First-principles data

Crystal & Symmetry & Theory & Elongation ratio of the Wulff shape & Flatness of the Wulff construction & Largest {hkl} Wulff area fraction [%] & Average surface energy γ_avg of the Wulff particle [J/m2] & Formation energy ΔEf for a 5 nm crystallite [eV atom⁻¹] & ECS sphericity \\
\hline
Rb2Se5 & P212121 & r2SCAN+rVV10 & 1.06 & 1 & 27 & 0.25 & -0.645 & 0.912 \\
Y5Si3N9 & Cmce & r²SCAN & 1.06 & 1.29 & 22 & 1.71 & -1.463 & 0.95 \\
Zr6FeTe2 & P-62m & r²SCAN & 1.34 & 1 & 51 & 1.30 & -0.324 & 0.93 \\
Zr2NbC3 & Pnma & r²SCAN & 1 & 1 & 67 & 1.56 & -0.707 & 0.81 \\
V2P5O16 & P2/c & r²SCAN & 1 & 1.25 & 37 & 0.82 & -2.321 & 0.89 \\
Zr2Rh3Pd3 & Pmmm & r²SCAN & 1 & 1.04 & 33 & 2.151 & -0.495 & 0.96 \\
ZrVP & Pnma & r²SCAN & 1.05 & 1 & 27 & 2.215 & -0.954 & 0.96 \\
Hf5CuSb3 & P63/mcm & r²SCAN & 1.18 & 1 & 56 & 1.329 & -0.331 & 0.93 \\
Ba6Fe8S15 & I4/m & r2SCAN+rVV10 & 1.165 & 1 & 26 & 0.68 & -1.275 & 0.96 \\
FeNiSi & Pnma & r²SCAN & 1.017 & 1.05 & 30 & 2.03 & -0.172 & 0.95 \\
Ca3Ga2P4 & C2/c & r2SCAN+rVV10 & 1.05 & 1.11 & 22 & 0.838 & -0.902 & 0.92 \\